Compound & Space group & Case & Theory & Result \\
\hline
La2SbTe3 & P4/nmm & (100) surface, 11.1 Å film & LDA & density of states within about 0.2 eV of the Fermi level 0.483 states/eV per atom \\
AgBHg$_{2}$S$_{4}$ & Pmn2$_{1}$, orthorhombic & point defect Au$_{Hg}$, 1 out of 8 & SevenNet-0 (machine-learned potential) & substitution energy 0.20 eV \\